* Nb₆W in C2/m: TASK near-Fermi-level density of states (DOS, window half-width ≈ 0.2 eV) 1.133 states/eV per atom
* tetragonal TiIr: PBEsol near-Fermi-level density of states (DOS, window half-width ≈ 0.2 eV) 0.983 states/eV per atom, mean Fermi speed 4.288 10⁵ m/s
* La₂Ir₂Ni in Immm: r²SCAN near-Fermi-level density of states (DOS, window half-width ≈ 0.2 eV) 0.459 states/eV per atom
* ZnSnAsSb in R3m: TM near-Fermi-level density of states (DOS, window half-width ≈ 0.2 eV) 0.032 states/eV per atom
* MnP-type NiGe, +1% uniaxial strain along [001]: r2SCAN+rVV10 near-Fermi-level density of states (DOS, window half-width ≈ 0.2 eV) 0.307 states/eV per atom, energy difference ΔE with respect to the unstrained lattice 0.524 meV per atom, applied uniaxial stress (σ > 0 for tension) 1.189 GPa
* YNiAu₄ in F4̄3m, on the lattice of YPdAu4: PBEsol near-Fermi-level density of states (DOS, window half-width ≈ 0.2 eV) 0.663 states/eV per atom
* SrCuMnGe₂ in I4̄m2, +3% uniaxial strain along [001]: r²SCAN near-Fermi-level density of states (DOS, window half-width ≈ 0.2 eV) 0.262 states/eV per atom, spin polarisation in the vicinity of the Fermi level 34.14 %, largest single-site spin moment (m_max) 3.940 μ_B, element-resolved orbital moment for the most magnetic element 0.012 μ_B, energy difference ΔE with respect to the unstrained lattice 5.384 meV per atom, applied uniaxial stress (σ > 0 for tension) 2.896 GPa
* B2Sb3N4P in I-4m2: LDA near-Fermi-level density of states (DOS, window half-width ≈ 0.2 eV) 0.233 states/eV per atom
* AgIn₈ in I4/mmm, (110) facet, 13.9 Å film: r²SCAN near-Fermi-level density of states (DOS, window half-width ≈ 0.2 eV) 0.406 states/eV per atom
* Cd₄SnS₃Se₂ in Imm2: PBEsol near-Fermi-level density of states (DOS, window half-width ≈ 0.2 eV) 0.136 states/eV per atom, Hill-averaged shear modulus G_H 32.74 GPa, Hill-averaged Young's modulus 85.45 GPa, polycrystalline Poisson's ratio ν (Hill average) 0.305, polycrystalline longitudinal sound velocity 4.275 km s⁻¹, shear sound speed (polycrystalline) 2.264 km s⁻¹
* VWGe₄ in C2/m: r²SCAN near-Fermi-level density of states (DOS, window half-width ≈ 0.2 eV) 0.360 states/eV per atom
* ZrSi2 in Cmcm: LDA near-Fermi-level density of states (DOS, window half-width ≈ 0.2 eV) 0.250 states/eV per atom
* V₄GaGe in P4/mmm, +1% biaxial strain in the (001) plane: PBEsol near-Fermi-level density of states (DOS, window half-width ≈ 0.2 eV) 0.797 states/eV per atom, energy difference ΔE with respect to the unstrained lattice 2.894 meV per atom, mean in-plane normal stress in the tension-positive convention 3.274 GPa
* YLuSb in P4/nmm: v2-sregTM near-Fermi-level density of states (DOS, window half-width ≈ 0.2 eV) 0.746 states/eV per atom
* LuNi₃Si₂ in P6/mmm, +1.5% biaxial strain in the (0001) plane, other dimensions held: MGGAC near-Fermi-level density of states (DOS, window half-width ≈ 0.2 eV) 0.603 states/eV per atom
* LaScSe₂ in P4/mmm: PBEsol near-Fermi-level density of states (DOS, window half-width ≈ 0.2 eV) 0.707 states/eV per atom, mean Fermi speed 5.343 10⁵ m/s, Hill-averaged shear modulus G_H 30.47 GPa, Hill-averaged Young's modulus 81.04 GPa, C11 121.1 GPa, C12 96.71 GPa
* Ge₂Si₅C in Cmm2: r²SCAN near-Fermi-level density of states (DOS, window half-width ≈ 0.2 eV) 0.048 states/eV per atom
* Ti₃RuZn₂ in P4/mmm, +3% uniaxial strain along [001], other dimensions held: OFR2 near-Fermi-level density of states (DOS, window half-width ≈ 0.2 eV) 0.489 states/eV per atom
* NbSe in P6̄m2: OFR2 near-Fermi-level density of states (DOS, window half-width ≈ 0.2 eV) 0.676 states/eV per atom, mean Fermi speed 4.973 10⁵ m/s
* MnCo₅Ga₂ in I4/mmm, +2% biaxial strain in the (110) plane: r²SCAN near-Fermi-level density of states (DOS, window half-width ≈ 0.2 eV) 0.351 states/eV per atom, spin polarisation in the vicinity of the Fermi level 11.41 %, largest single-site spin moment (m_max) 3.327 μ_B
* Mg₂Pd₂Ga in Immm: PBEsol near-Fermi-level density of states (DOS, window half-width ≈ 0.2 eV) 0.362 states/eV per atom
* B2 TiRu in Pm-3m: TPSS near-Fermi-level density of states (DOS, window half-width ≈ 0.2 eV) 0.252 states/eV per atom, mean Fermi speed 7.240 10⁵ m/s
* Sc₂C in P3̄m1: HSEsol near-Fermi-level density of states (DOS, window half-width ≈ 0.2 eV) 0.562 states/eV per atom, mean Fermi speed 2.731 10⁵ m/s
* Zn₄Al in C2/m: HSE06 near-Fermi-level density of states (DOS, window half-width ≈ 0.2 eV) 0.259 states/eV per atom
* CaLaIrZn in Amm2, -0.75% uniaxial strain along [001]: PBEsol near-Fermi-level density of states (DOS, window half-width ≈ 0.2 eV) 0.688 states/eV per atom, mean Fermi speed 3.527 10⁵ m/s, energy difference ΔE with respect to the unstrained lattice 0.203 meV per atom, applied uniaxial stress (σ > 0 for tension) -0.472 GPa
* L12 VCo₃: AM05+SOC near-Fermi-level density of states (DOS, window half-width ≈ 0.2 eV) 0.909 states/eV per atom
* TiCrAlC in P6̄m2, (112̄0) facet, 5.8 Å film: LDA near-Fermi-level density of states (DOS, window half-width ≈ 0.2 eV) 0.636 states/eV per atom
* InSb2Te4, sheet, two layers, parallel, Te over Sb: optPBE-vdW (remark: doubtful) near-Fermi-level density of states (DOS, window half-width ≈ 0.2 eV) 0.538 states/eV per atom
* Hf₄C₂SbP in P6̄m2: r2SCAN+rVV10 near-Fermi-level density of states (DOS, window half-width ≈ 0.2 eV) 0.434 states/eV per atom
* PtFe₃ in R3̄m: LDA near-Fermi-level density of states (DOS, window half-width ≈ 0.2 eV) 1.147 states/eV per atom, mean Fermi speed 2.536 10⁵ m/s, spin polarisation in the vicinity of the Fermi level -55.38 %, largest single-site spin moment (m_max) 2.677 μ_B [experiment: PtFe3 (ordered fcc, Pm-3m): ordered moment = 2.7 μB (for Fe)]
* Ti2CN in C2/m, -3% uniaxial strain along [100]: r²SCAN near-Fermi-level density of states (DOS, window half-width ≈ 0.2 eV) 0.299 states/eV per atom, energy difference ΔE with respect to the unstrained lattice 14.12 meV per atom, applied uniaxial stress (σ > 0 for tension) -15.24 GPa
* CdGa₇ in Fm3̄m: BLYP near-Fermi-level density of states (DOS, window half-width ≈ 0.2 eV) 0.413 states/eV per atom